[DFT-r2SCAN] orthorhombic Cs2Pd2PtSe4 (Fmmm), +1.5% (010) biaxial strain: longest distance from Cs to its first shell of neighbours = 4.416 Å, strain normal to the (010) plane = -1.002 %